Computed values

Compound  Space group  Method  Result
BaNiGe3  No. 107  DFT (r2SCAN)  cell volume (Z = 2) 202.4 Å³
Tm2NdCo11C4  No. 191  DFT-PBE  cell volume (18 atoms) 208.3 Å³; volume per atom 11.57 Å³
Cm4O3Br4  No. 25  r²SCAN+rVV10  cell volume 244.5 Å³; number of atoms in the cell 11; volume per atom 22.23 Å³
HfTe  No. 187  DFT-PBEsol  cell volume 45.36 Å³; number of atoms in the cell 2
Sn2ZnSSe2  No. 156  PET-MAD-S 1.6 (machine-learned potential)  cell volume 371.1 Å³; number of formula units Z 2; volume per atom 30.93 Å³
RbNaCd2Sb2  No. 164  r²SCAN+rVV10  cell volume 182.7 Å³; number of atoms in the cell 6
Cu2GeSe3  No. 9  MACE-MPA-0 (machine-learned potential)  cell volume 533.2 Å³; number of formula units Z 4
V8W3Al  No. 160  DFT (r2SCAN)  cell volume (hexagonal axes, 36 atoms) 503.6 Å³
SrAg6As2  No. 123  OFR2  cell volume (9 atoms) 175.0 Å³; volume per atom 19.45 Å³
NbMoS4  No. 160  r²SCAN+D3(BJ)  cell volume (hexagonal axes) 331.2 Å³; number of formula units Z 3
LaTa2Si2C  No. 123  vdW-DF2  cell volume (6 atoms) 112.2 Å³
GeZrTi2O8  No. 119  DFT-PBEsol  cell volume (24 atoms) 278.1 Å³
V2CrBC2  No. 63  DFT (r2SCAN)  cell volume (Z = 4) 216.0 Å³
Mg4Co2NiZn  No. 166  DFT (r2SCAN)  cell volume (hexagonal axes, 24 atoms) 362.6 Å³
RbLaPbF6  P3  DFT (r2SCAN)  cell volume (9 atoms) 145.5 Å³
Ti3Nb2Ge3  No. 193  DFT (r2SCAN)  cell volume 268.0 Å³; number of formula units Z 2; volume per atom 16.75 Å³
Ti28Au12Si2C21  No. 2  DFT (r2SCAN)  cell volume 803.2 Å³; number of atoms in the cell 63
TiTaTe4  No. 10  r²SCAN+rVV10  cell volume (Z = 1) 164.5 Å³
Ge3Sn2Se2Te3  No. 12  HISS  cell volume 542.3 Å³; number of atoms in the cell 20
SbNbS4  No. 187  rVV10  cell volume (6 atoms) 130.9 Å³
Lu4FeZn3  No. 123  PET-OMat-S (machine-learned potential)  cell volume 162.4 Å³; number of formula units Z 1; volume per atom 20.30 Å³
C18H10N2O  No. 2  r²SCAN+rVV10  cell volume (Z = 2) 621.2 Å³
epsilon-FeSi-type NiSi  -  DFT-PBEsol  cell volume 89.26 Å³; number of formula units Z 4
α-Sr3(PO4)2  -  hybrid DFT (HSE06)  cell volume (hexagonal axes) 502.3 Å³; number of atoms in the cell 39